## CrScF6 (Fm-3m, no. 225)
r2SCAN+U results
electron band mass: 1.60 mₑ

## TaSrAsO6 (P312, no. 149)
DFT (r2SCAN) results
remark: signs depend on the cell's orientation
piezoelectric matrix element d14 (strain-charge form): -6.2 pC/N
piezoelectric matrix element d22 (strain-charge form): 2.6 pC/N

## PuTlF4 (P4/mmm, no. 123)
DFT (r2SCAN) results
magnitude of the Pu spin magnetic moment with spin-orbit coupling: 4.35 μB

## UNaCl4 (C2/m, no. 12)
r2SCAN+rVV10 results
local magnetic moment on U: 2.67 μB

## NbPbS2 (P63/mmc, no. 194)
DFT (r2SCAN) results
bare plasma frequency ωpl: 4.29 eV
square root of the mean-square Fermi velocity: 7.54 ×10⁵ m/s
product of resistivity and mean free path: 24.5 ×10⁻¹⁶ Ω m²
smallest principal plasma frequency: 2.65 eV
maximum plasma frequency: 4.91 eV
ρλ product along the best axis: 19.3 ×10⁻¹⁶ Ω m²

## CuAsF5 (C2/c, no. 15)
HSE06+D3 results
remark: not the ground state
mean layer spacing: 3.940 angstrom

## Mg2Ir3In (Cmmm)
DFT (r2SCAN) results
nearest-neighbour Mg–Ir distance: 2.68 angstrom
nearest-neighbour Ir–In distance: 2.72 angstrom

## SnCaBa (Pnma, no. 62)
DFT (r2SCAN) results
incompressibility: 30 GPa

## Pt5Fe (Cmmm, no. 65)
DFT (r2SCAN) results
magnetic moment per atom: 0.9 μ_B/atom

## Au2RhMg8 (C2/m, no. 12)
DFT (r2SCAN) results
remark: metallic, and in good metals electrons carry most of the heat
bulk modulus divided by modulus of rigidity: 2.30
longitudinal speed of sound: 4.27 km/s
transverse wave speed cT: 2.24 km/s
average sound velocity: 2.50 km/s
ΘD: 280 K
minimal lattice thermal conductivity (k_min): 0.68 W/mK

## YHfGe4 (Amm2)
DFT (r2SCAN) results
n(Ge 4p) per atom summed over filled states: 2.7
mean energy of the filled germanium 4p states measured from the Fermi level: -3.19 eV

## AgCuO2 (C2/m)
r2SCAN with spin–orbit coupling results
remark: The undoped crystal's own electrons and holes change the coefficient by 10 μV/K or more up to 10²⁰ per cm³ at 300 K, up to 10²¹ at 600 K and up to 10²¹ at 900 K, and the second set's often at heavier doping and lower temperature too. Those values, of which some even have their sign reversed, hang on the overlap, and on giving electrons and holes the same relaxation time. r2SCAN can close a real gap. HSE06 gives these bands a gap of 0.83 eV
intrinsic Seebeck coefficient at room temperature with DOS scattering: -2 uV/K
intrinsic Seebeck coefficient at 600 K with DOS scattering: 22 uV/K
intrinsic Seebeck coefficient at 900 K with DOS scattering: 19 uV/K

## GdK3As2S8 (C2/c, no. 15)
r2SCAN+rVV10 results
⟨q_Bader⟩(K): 0.84 e
⟨q_Bader⟩(Gd): 1.95 e
⟨q_Bader⟩(As): 1.21 e
⟨q_Bader⟩(S): -0.86 e

## Zn0.46In0.26Hf0.15Ga0.13Ox glass
r2SCAN+rVV10 results
remark: a learned potential made the glass
Cahill-Pohl minimum thermal conductivity at room temperature: 0.94 W/mK
high-temperature amorphous limit of thermal conductivity (Cahill–Pohl): 1.0 W/mK
vL: 5.00 km/s
vT: 2.52 km/s

## Np2AcRb3Te6 (C2/m, no. 12)
r2SCAN+rVV10 results
hole effective density of states (Nv) at room temperature: 1.4e+19 cm^-3
energy separation to the next valence band of the same spin: 0.09 eV
separation of the valence-band edges of the two spin channels: 0.91 eV

## CrBa2KCl8 (P-1, no. 2)
r2SCAN+U+rVV10 results
theoretical smallest direct band-gap energy Eg,dir: 2.53 eV

## MgCuP (Pnma), C on P's site, in the growth that favours it most
r2SCAN with HSE06 band edges results
E_form at the VBM (q = 0): 3.15 eV
E_form at the VBM (q = -1): 3.17 eV

## amorphous Ge36P11Se53
r2SCAN+rVV10 results
remark: a learned potential made the glass
mass density (ρ): 4.27 g/cm3

## ZnSi3P2 (Cmc21)
HSEsol results
theoretical smallest direct band-gap energy Eg,dir: 1.30 eV
calculated density: 3.07 g/cm3
decomposition energy (negative if stable): 182 meV atom⁻¹

## AlGaAgRu (F-43m, no. 216)
hybrid DFT (HSE06) results
average DOS within approximately ±0.2 eV of the Fermi level: 0.381 states/eV per atom
Fermi velocity averaged over the Fermi surface: 7.806 10⁵ m/s

## Y3NiB7 (Cmcm)
DFT (r2SCAN) results
ε2 at 3 eV excluding the intraband (Drude) term: 12
ε2 at 5 eV excluding the intraband (Drude) term: 7.8

## Y2Cu2O5 (Pnma), (001) surface, ending in CuO2 over Y2CuO3
DFT (r2SCAN) results
perpendicular relaxation of the outermost oxygen atoms away from the slab's central plane: -0.16 angstrom
perpendicular relaxation of the outermost copper atoms away from the slab's central plane: -0.38 angstrom

## Cu3TlSe2 (C2/m, no. 12), (110) slab, 11.1 Å thin film
DFT (LDA) results
theoretical E_gap: 0.8 eV

## galena (lead sulfide) (Fm-3m, no. 225), N_S, defect formation energy minimized over growth conditions
r2SCAN+rVV10 with HSE06 band edges results
E_form at the VBM (q = +1): 3.77 eV
E_form at the VBM (q = 0): 3.25 eV
E_form at the VBM (q = -1): 3.25 eV